Simulation summary

DFT-HSE06 gives the Fe_Cu defect in orthorhombic La₂CuO₄ (site fraction 1/4) (remark: doubtful: it includes the strain energy of another functional's geometry) a substitution energy of -3.75 eV.

r2SCAN+rVV10 with HSE06 band edges gives Cu(100) on SrP(101̄0) (remark: this method failed a lab check: a barrier's change between two metals on one substrate) an E_c − E_F at the interface of 0.308 eV and an E_F − E_v at the interface of 0.827 eV.

r2SCAN+U gives rhombohedral CaCrTi(PO₄)₃ (R3c) an average Bader volume of Ca of 13.2 Å3, an average Bader volume of Cr of 7.5 Å3, an average Bader volume of Ti of 6.8 Å3, an average Bader volume of P of 2.8 Å3 and an average Bader volume of O of 15.8 Å3.

r2SCAN+rVV10 predicts that monoclinic Rb₃PrPm₂Te₆ (C2/m) has a cell volume per atom of 38.7 Å3/atom.

DFT-HSE06 predicts that a (0 1 0)-oriented surface of monoclinic InGa₂P₂Sb (Cm) (4.1 Å thick) has a valence band maximum below the vacuum level of 5.68 eV.

r2SCAN0, of the electrons alone, at long wavelengths gives CsTlCaO3 (Cmcm) a n_max − n_min of 0.070 and a n of 1.895.

DFT-r2SCAN gives Ti2ON (P4/mmm) a cell volume per atom of 9.6 Å3/atom.

DFT-r2SCAN predicts that a (011̄2)-oriented surface of natrotantite (Na₂Ta₄O₁₁) (outermost layer 0.5 Na (out of NaO), subsurface O, 2 O, Ta, O, Ta, O, Ta, 2 O, O, NaO and TaO, from the bulk band edges) has a valence band maximum below the vacuum level of 7.72 eV.

DFT-r2SCAN gives Ho3Ga5O12 (Ia-3d) a vibrational free energy at 50 K of 67 meV/atom, a vibrational free energy at 100 K of 66 meV/atom, a vibrational free energy at 200 K of 57 meV/atom, a vibrational free energy at 298 K of 41 meV/atom, a vibrational free energy at 600 K of -43 meV/atom and a vibrational free energy at 1000 K of -211 meV/atom.

DFT-HSE06 predicts that EuS2 (Immm) has a magnetization M of 2.00 μ_B/atom.

r2SCAN+rVV10 with HSE06 band edges predicts that the In_Cd defect in triclinic CdCON₂H₄Cl₂ (P1̄) (chemical potential limit: equilibrium with host decomposition phases) (remark: further charges may be stable) has a defect formation energy ΔH_D,q (q = +1, E_F = E_V) of -1.91 eV, a defect formation energy ΔH_D,q (q = 0, E_F = E_V) of 1.59 eV and a defect formation energy ΔH_D,q (q = -1, E_F = E_V) of 4.97 eV.

PET-OMAD-S (machine-learned potential) gives tetragonal MgCu₂SnTe₄ (I4̄2m) a shear modulus (VRH average) of 15.94 GPa, an aggregate Young's modulus Y (VRH) of 42.88 GPa, a C11 of 58.39 GPa, a C12 of 40.48 GPa, a C13 of 39.33 GPa and a C33 of 60.80 GPa.

r2SCAN with HSE06 band edges gives interstitial P in chalcopyrite Ga2AsP (I-42d) (in the growth that favours it most) a formation energy (E_F = E_g/2) of 3.54 eV.

DFT-HSE06 predicts that the Mg_Zn defect in O₆₀Zn₂₀Sn₂₀ glass (site-to-site average) (remark: this method failed its lab check; a learned potential made the glass; the carrier often lies away from the defect) has a charge-state transition level (+/0) referenced to the VBM of 0.51 eV and a charge-state transition level (+/0) under the CBM of 1.99 eV.

DFT-r2SCAN gives hexagonal Hf₃C₂P (P6₃/mmc) a L* (CIELAB colour) of 77, an a* of -9, a CIELAB yellow-blue coordinate b* of 6 and a C* of 11.

DFT-HSE06 gives H interstitial at the TiSi(101)/Si(001) interface (areal density 1.69 × 10¹⁴ cm⁻²) (remark: an idealized interface; the same calculation in r2SCAN failed its lab check) a segregation energy from bulk Si of -1.56 eV, an E_seg (relative to bulk TiSi) of 0.00 eV, a partition energy in TiSi relative to Si of -1.57 eV and a ΔSBH for electrons (doped − undoped) of -0.05 eV.

DFT-r2SCAN gives rhombohedral Ca₃Ag₈Au (R3m) a resistivity–mean free path product along the worst axis of 18.8 ×10⁻¹⁶ Ω m².

DFT-r2SCAN predicts that Ca3InN3 (Cmcm) has an average Ca Bader charge of 1.44 e, an average In Bader charge of 0.92 e and an average N Bader charge of -1.75 e.

DFT-r2SCAN predicts that monoclinic WMo (P2₁/m) has a Drude plasma energy ħΩ_p of 7.73 eV, a Fermi-surface rms average of v_F of 8.87 ×10⁵ m/s, an interconnect figure of merit ρλ of 7.67 ×10⁻¹⁶ Ω m², a minimum unscreened plasma frequency of 7.61 eV, a largest principal plasma frequency of 7.88 eV and a resistivity–mean free path product along the best axis of 7.39 ×10⁻¹⁶ Ω m².

HSE06+D3(BJ) gives cubic AlTe (Fm3̄m) a density of electronic states g(E) within roughly 0.2 eV on either side of the Fermi level of 0.386 states/eV per atom and a mean Fermi speed of 11.13 10⁵ m/s.

PBEsol+SOC gives tetragonal PrMnSi (P4/nmm) (at the lattice parameters of PrRhSi) a magnetization M of 1.16 μ_B/atom.

DFT-HSE06 gives the As_Ga–Mg_Ga pair in zincblende GaAs a total magnetisation (charge state +1) of 0 μ_B, a total magnetisation (charge state 0) of 1 μ_B and a total magnetisation (charge state -1) of 0 μ_B.

DFT-r2SCAN predicts that Mn5Pd6Al (Immm) has a cell volume per atom of 14.7 Å3/atom.

DFT-r2SCAN predicts that quasi-skutterudite Sr₃Rh₄Sn₁₃ (Pm3̄n) has an average Sr Bader charge of 1.35 e, an average Rh Bader charge of -1.03 e and an average Sn Bader charge of 0.00 e.